formula	space group	functional	remark	ΔE_mix vs. Cmc21 Ag2SnSSe2 and Cmc21 Ag2SnSTe2 [meV/atom]
Ag2SnSTeSe	Cc, monoclinic	HSE06	doubtful: it includes the strain energy of another functional's geometry	1.956